Simulation summary

[GGA-PBE] CrSb2 [Fdd2]: cell volume V = 553.1 Å³, number of atoms in the cell = 24
[PET-OMat-S (machine-learned potential)] Fe3CoB4 [C222]: cell volume = 254.1 Å³, number of formula units Z = 4
[GGA-PBEsol] trigonal Mg₈CaSr₃ [P3m1]: unit-cell volume = 356.8 Å³, number of formula units Z = 1
[GGA-PBE] RuNi [Cmmm]: volume of the conventional unit cell = 51.03 Å³, number of atoms in the cell = 4
[revPBE] InBAs2 [P-4m2]: conventional cell volume (Z = 1) = 84.75 Å³, volume per atom = 21.19 Å³
[PET-OMat-S (machine-learned potential)] HfSi7C8 [P3m1]: conventional cell volume (Z = 1) = 178.7 Å³
[HSE] monoclinic W₄CrSc [Cm]: unit cell volume (Z = 2) = 189.1 Å³, volume per atom = 15.76 Å³
[MACE-MPA-0 (machine-learned potential)] monoclinic ZrGe₃O₈ [Pm]: conventional cell volume (12 atoms) = 178.4 Å³
[TPSS] cubic MoV₄Ti [F4̄3m]: unit cell volume = 342.6 Å³, number of formula units Z = 4
[WC] rhombohedral barium titanium oxide: unit cell volume (hexagonal axes) = 192.3 Å³, number of atoms in the cell = 15
[r2SCAN+rVV10] hexagonal CuNiSr₂As₂ [P6̄m2]: cell volume = 129.7 Å³, number of atoms in the cell = 6
[vdW-DF3-opt1] CaZrO3 [Cmcm]: unit cell volume = 249.6 Å³, number of formula units Z = 4
[HSE] AcBiO4 [Cmcm]: unit-cell volume (Z = 4) = 383.0 Å³
[r²SCAN] alpha-cristobalite silicon dioxide [P4₁2₁2]: unit cell volume = 172.0 Å³, number of formula units Z = 4
[r²SCAN] Ti2B [Fm-3m]: unit cell volume = 162.2 Å³, number of formula units Z = 4
[r²SCAN] ZrTa [P4/nmm]: cell volume V = 82.28 Å³, number of formula units Z = 2
[GGA-PBEsol] orthorhombic Ir₃Ru [Pmmm]: volume of the conventional unit cell = 55.55 Å³, number of formula units Z = 1
[GGA-PBE] cubic VTaCs₂S₆ [Fm3̄m]: volume of the conventional unit cell = 920.0 Å³, number of formula units Z = 4, volume per atom = 23.00 Å³
[AM05] cubic Cs₄I₃Br [Im3̄m]: volume of the conventional unit cell = 742.2 Å³, number of formula units Z = 2
[r2SCAN+rVV10] tetragonal AgLuOSe [P4/nmm]: cell volume = 139.1 Å³, number of atoms in the cell = 8
[DFT-LDA] tetragonal HfInPd₂ [P4/mmm]: cell volume (Z = 1) = 68.76 Å³, volume per atom = 17.19 Å³
[r²SCAN] tetragonal Al₇ZnLa₂ [P4̄m2]: unit-cell volume = 209.4 Å³, number of formula units Z = 1
[r²SCAN] monoclinic WZn₃PrN₅ [P2₁]: volume of the conventional unit cell = 544.4 Å³, number of atoms in the cell = 40
[PET-OMAD-S (machine-learned potential)] hexagonal AuRbTe [P6₃/mmc]: conventional cell volume = 198.2 Å³, number of atoms in the cell = 6
[SevenNet-l3i5 (machine-learned potential)] BaSr3O3 [Imm2]: volume of the conventional unit cell (28 atoms) = 791.5 Å³
[r²SCAN] tetragonal Al₃RhPt₂ [P4/mmm]: unit cell volume = 84.09 Å³, number of formula units Z = 1
[r²SCAN] trigonal magnesium orthogermanate [P3̄m1]: conventional cell volume (Z = 2) = 153.7 Å³, volume per atom = 10.98 Å³
[r²SCAN] Ca3Mg4Ge4 [Immm]: unit cell volume (Z = 2) = 491.7 Å³
[PET-MAD-S 1.6 (machine-learned potential)] tetragonal NbTaY₂Si₂ [P4̄m2]: cell volume V = 123.9 Å³, number of formula units Z = 1
[r²SCAN] hexagonal Ta₅LaN₄ [P6₃/mmc]: unit cell volume = 265.2 Å³, number of atoms in the cell = 20
[PET-OMat-S (machine-learned potential)] CdIn2GeN4 [I-42m]: unit-cell volume = 237.0 Å³, number of atoms in the cell = 16
[GGA-PBEsol] orthorhombic Sn₂₉Ni₁₆La₁₂Sr₂Ba₂Sb₃ [Cmm2]: unit-cell volume = 2975 Å³, number of formula units Z = 2, volume per atom = 23.24 Å³